Computed values

According to PBE+D3, monoclinic potassium disilicate (K2Si2O5) (No. 9) has an E_f of -2.58 eV/atom. Experiment gives K2Si2O5 (Cc) a formation enthalpy of -2508.7 kJ/mol (monoclinic, 298 K). According to r2SCAN, N on O's site in cubic Y2O3 (Ia-3) has an E(+4/+2) - E_VBM of 0.44 eV, an E(+2/0) - E_VBM of 0.91 eV and an E(0/−1) - E_VBM of 1.71 eV. According to r2SCAN+U, cubic Mn7O12 (No. 204) has a ħω_p (intraband, unscreened) of 2.01 eV, an αs (opaque sample) of 75 %, a visible light transmittance of a 10 nm film of 66 % and an avg. Im ε_inter for λ from 800 to 2500 nm of 2.6. At the r2SCAN level, SrAg2Au3 (Cmcm) shows a mean Bader charge on strontium atoms of 1.50 e, a mean Bader charge on silver atoms of 0.02 e and a mean Bader charge on gold atoms of -0.51 e. According to r2SCAN, tetragonal ErRh2Si2 (No. 139) has a ħω_p,a of 3.8 eV and a plasma energy along the c axis of 5.4 eV. At the r2SCAN+rVV10 level, LaAg3(CN)6·3H2O (P63/mcm) shows a C11 of 34.0 GPa, a C12 of 18.6 GPa, a C13 of 46.1 GPa, a C33 of 184 GPa and a C44 of 17.6 GPa. At the r2SCAN+SOC level, monoclinic CaBiO3 (No. 14) (remark: The undoped crystal's own electrons and holes change the coefficient by 10 μV/K or more up to 10¹⁹ per cm³ at 900 K, and the second set's often at heavier doping and lower temperature too. Those values hang on the gap, and on giving electrons and holes the same relaxation time. r2SCAN usually makes a gap too narrow. HSE06 gives these bands a gap of 1.44 eV) shows a Seebeck coefficient along the maximum-conductivity direction at zero doping and T = 900 K of -47 μV/K, a thermopower S at 600 K (undoped, direction of second-highest electrical conductivity) of -283 μV/K, a thermopower S at 900 K (undoped, direction of second-highest electrical conductivity) of -254 μV/K, a thermoelectric power of the undoped crystal along its least conducting principal axis at 600 K of -798 μV/K and a thermoelectric power of the undoped crystal along its least conducting principal axis at 900 K of -514 μV/K. According to r2SCAN, Mn6Zn2CN (P4/mmm) has a main component Vzz of the EFG tensor at Zn of 1.17 ×10²¹ V/m², a quadrupole asymmetry parameter for zinc of 0.00, an unsigned quadrupole coupling constant (QCC) of Zn of 3.45 MHz, a Zn NQR frequency ν_NQR (highest line) of 1.03 MHz, a main component Vzz of the EFG tensor at C of 0.07 ×10²¹ V/m² and a quadrupole asymmetry parameter for carbon of 0.00. According to r2SCAN+SOC, electrons as charge carriers in beta-gallium telluride (remark: The undoped crystal's own electrons and holes change the coefficient by 10 μV/K or more up to 10¹⁸ per cm³ at 600 K and up to 10¹⁹ at 900 K, and the second set's often at heavier doping and lower temperature too. Those values hang on the gap, and on giving electrons and holes the same relaxation time. r2SCAN usually makes a gap too narrow. HSE06 gives these bands a gap of 0.78 eV) has a S (900 K, doping 1e+18 cm⁻³) of -137 μV/K, a S (900 K, doping 1e+19 cm⁻³) of -327 μV/K, a S (900 K, doping 1e+20 cm⁻³) of -189 μV/K and a S (900 K, doping 1e+21 cm⁻³) of -62 μV/K. According to r2SCAN+rVV10, SrSnTe2 (R-3m) (remark: without LO-TO splitting) has a highest-frequency Γ mode without LO–TO splitting of 137 cm-1. According to HSE06, In2Te (C2/m) (-4.5% biaxial strain in the (001) plane) has a near-Fermi-level density of states (DOS, window half-width ≈ 0.2 eV) of 0.236 states/eV per atom. According to r2SCAN+U+rVV10, monoclinic CsRb2MoCl8 (No. 10) has an E_f of -1.63 eV/atom. According to LDA, the (110) surface of TiMnPtAl (F-43m) (6.3 Å film) (remark: doubtful: it includes the strain energy of another functional's geometry) has a surface energy per unit area of 2.72 J m⁻². According to r2SCAN+U, monoclinic Na2ZnNiF6 (No. 14) has an electron effective mass m* of 3.80 m_e. According to r2SCAN, orthorhombic Ba2HfOS3 (No. 71) has a B0 of 74 GPa. According to r2SCAN, tetragonal Y2RuPd (No. 123) has a ħω_ph at 50% of cumulative ρ(77 K) of 13 meV.